Simulation summary

According to r2SCAN+D3(BJ), PtGeS4 in P2/m has a unit cell volume of 115.7 Å³, a number of atoms in the cell of 6 and a volume per atom of 19.28 Å³. At the DFT (PBE) level, CsCl-type TiRu shows a unit cell volume (2 atoms) of 29.43 Å³. At the DFT (PBE) level, CaMgGe in F-43m shows a unit cell volume of 313.4 Å³ and a number of formula units Z of 4. At the r2SCAN meta-GGA level, Ca3Au4Ga4 in Immm shows a unit cell volume (22 atoms) of 453.4 Å³. At the HSE06 hybrid DFT level, VMo3Au2 in P1 shows a unit cell volume (Z = 1) of 93.98 Å³. At the r2SCAN meta-GGA level, Ca$_2$RhIr$_2$ in Immm shows a unit cell volume (Z = 2) of 205.8 Å³. According to MS0, LaCu2Al in P63/mmc has a unit cell volume of 156.4 Å³, a number of formula units Z of 2 and a volume per atom of 19.55 Å³. At the r2SCAN+rVV10 level, SnSe$_2$ in Fd$\bar{3}$m shows a unit cell volume of 1275 Å³ and a number of atoms in the cell of 48. According to rVV10, W$_2$TiTe$_6$ in P$\bar{6}$m2 has a unit cell volume (Z = 1) of 252.0 Å³. At the DFT (PBE) level, wurtzite AlN in P6$_3$mc shows a unit cell volume (Z = 2) of 42.52 Å³ and a volume per atom of 10.63 Å³. At the PET-MAD-S 1.6 (machine-learned potential) level, Ag$_2$MgGeS$_4$ in I$\bar{4}$ shows a unit cell volume of 358.3 Å³ and a number of formula units Z of 2. At the PET-OMat-S (machine-learned potential) level, In$_2$SbAlAs$_4$ in P3m1 shows a unit cell volume (8 atoms) of 233.4 Å³. According to r2SCAN meta-GGA, MgO$_4$H$_2$ in P$\bar{1}$ has a unit cell volume of 59.29 Å³ and a number of atoms in the cell of 7. At the DFT (PBE) level, La$_9$InN$_6$ in Cmmm shows a unit cell volume (32 atoms) of 721.3 Å³. At the PET-OMat-S (machine-learned potential) level, MgCd2O3 in P3m1 shows a unit cell volume of 185.5 Å³ and a number of atoms in the cell of 12. At the r2SCAN+rVV10 level, Lu2Si2O7 in C2/m shows a unit cell volume of 273.6 Å³, a number of atoms in the cell of 22 and a volume per atom of 12.44 Å³. According to r2SCAN+D3(BJ), NbMo$_2$WSe$_8$ in Pmm2 has a unit cell volume (Z = 1) of 249.5 Å³ and a volume per atom of 20.79 Å³. At the r2SCAN meta-GGA level, Mg$_2$Hg$_2$Zn$_3$CdS$_8$ in Pm shows a unit cell volume of 360.8 Å³ and a number of formula units Z of 1. At the r2SCAN+rVV10 level, Hf$_4$S$_3$Se$_2$Te$_3$ in P3m1 shows a unit cell volume (12 atoms) of 311.9 Å³. At the r2SCAN meta-GGA level, MnFeCo$_3$ in C2/m shows a unit cell volume (20 atoms) of 231.2 Å³. At the MACE-MPA-0+D3(BJ) (machine-learned potential) level, La2SeS3 in Imm2 shows a unit cell volume of 308.1 Å³, a number of formula units Z of 2 and a volume per atom of 25.68 Å³. At the r2SCAN meta-GGA level, Cs$_2$GeF$_6$ in Fm$\bar{3}$m shows a unit cell volume of 725.4 Å³ and a number of formula units Z of 4. According to rev-vdW-DF2, Y3As2Bi in P-3m1 has a unit cell volume (Z = 1) of 160.1 Å³. At the vdW-DF-cx level, TaTiN2 in Imm2 shows a unit cell volume (8 atoms) of 81.40 Å³. At the rev-vdW-DF2 level, S$_3$O$_4$Cl$_4$ in P1 shows a unit cell volume (11 atoms) of 255.0 Å³ and a volume per atom of 23.18 Å³. At the DFT-LDA level, chalcopyrite ZnGeP$_2$ shows a unit cell volume (16 atoms) of 310.3 Å³. At the DFT (PBEsol) level, Sc$_3$Zn$_2$Al in P$\bar{3}$m1 shows a unit cell volume (6 atoms) of 109.8 Å³. At the r2SCAN meta-GGA level, AlGaAs$_2$ in P4/mmm shows a unit cell volume of 74.31 Å³ and a number of formula units Z of 1. According to r2SCAN meta-GGA, Y$_4$Ir$_7$Si$_6$ in Im$\bar{3}$m has a unit cell volume (34 atoms) of 563.0 Å³. According to revPBE, MnP in Pnma has a unit cell volume (8 atoms) of 98.42 Å³ and a volume per atom of 12.30 Å³. At the r2SCAN meta-GGA level, Ni$_2$Al in P$\bar{3}$m1 shows a unit cell volume of 67.32 Å³, a number of formula units Z of 2 and a volume per atom of 11.22 Å³. At the HSE06 hybrid DFT level, In7RuV8O32 in C2/m shows a unit cell volume of 1289 Å³, a number of atoms in the cell of 96 and a volume per atom of 13.43 Å³.